First-principles data

| compound | space group | case | theory | remark | result |
|---|---|---|---|---|---|
| PdSe2O6 | P21/c, monoclinic | temperature: 300 K | DFT-r2SCAN | - | median v_g (heat carriers, lowest-κ direction) 1.8 km s⁻¹; median heat-carrier lifetime in the least thermally conductive direction 31 ps |
| Lu(OH)2Cl | Pnma | at 300 K | r²SCAN+rVV10 | - | median v_g (heat carriers, lowest-κ direction) 1.8 km s⁻¹; median heat-carrier lifetime in the least thermally conductive direction 40 ps |
| Rb2NaAl3F12 | P21/m | at 300 K | DFT-r2SCAN | - | median v_g (heat carriers, lowest-κ direction) 1.6 km s⁻¹; median heat-carrier lifetime in the least thermally conductive direction 4.0 ps |
| SrPtRuO6 | P312 | at 600 K | DFT-r2SCAN | - | median v_g (heat carriers, lowest-κ direction) 1.5 km s⁻¹; median heat-carrier lifetime in the least thermally conductive direction 6.0 ps |
| alpha-terbium(III) sulfide | - | temperature: 600 K | DFT-r2SCAN | - | median group velocity of heat-carrying phonons along the direction of highest thermal conductivity 1.7 km s⁻¹; median lifetime of heat-carrying phonons along the direction of highest thermal conductivity 3.3 ps |
| NdB3O6 | C2/c | at 600 K | DFT-r2SCAN | - | median v_g (heat carriers, lowest-κ direction) 2.5 km s⁻¹; median heat-carrier lifetime in the least thermally conductive direction 2.6 ps |
| α-zirconium sulfate | - | temperature: 300 K | DFT-r2SCAN | - | median speed of heat-carrying phonons 2.1 km s⁻¹ |
| AuRbTe | Pmma, orthorhombic | temperature: 300 K | r²SCAN+rVV10 | - | median group velocity of heat-carrying phonons along the direction of highest thermal conductivity 1.0 km s⁻¹; median lifetime of heat-carrying phonons along the direction of highest thermal conductivity 3.8 ps |
| MgV2O6 (magnesium metavanadate) | C2/m, monoclinic | temperature: 300 K | DFT-r2SCAN | - | median group velocity of heat-carrying phonons along the direction of highest thermal conductivity 2.7 km s⁻¹; median lifetime of heat-carrying phonons along the direction of highest thermal conductivity 0.85 ps |
| RbCdBr3 (rubidium cadmium bromide) | Pnma, orthorhombic | temperature: 300 K | r²SCAN+rVV10 | - | median v_g (heat carriers, lowest-κ direction) 1.2 km s⁻¹; median heat-carrier lifetime in the least thermally conductive direction 10 ps |
| wolframite-type manganese tungstate | - | temperature: 600 K | r²SCAN+U | - | median group velocity of heat-carrying phonons along the direction of highest thermal conductivity 2.0 km s⁻¹; median lifetime of heat-carrying phonons along the direction of highest thermal conductivity 3.0 ps |
| GaAlO2 | R-3m | at 300 K | DFT-r2SCAN | These force constants put the top of the spectrum at 736 cm⁻¹, where frozen waves give 822, so the fit is doubtful | median group velocity of heat-carrying phonons along the direction of highest thermal conductivity 3.9 km s⁻¹; median lifetime of heat-carrying phonons along the direction of highest thermal conductivity 6.7 ps |